TcLiO2F4 [P-421m, #113] / r2SCAN+rVV10 / magnetic moment 0.00 μB per formula unit
K2NaAlN2 [Ibam] / r²SCAN / magnetic moment 0.00 μB per formula unit
NiCoSi2 [Pmm2, #25] / r2SCAN+rVV10 / total spin moment 0.46 μB/formula unit
CuAg2BaF6 [P21/c, #14] / r2SCAN+U / net magnetic moment 1.0 μB per formula unit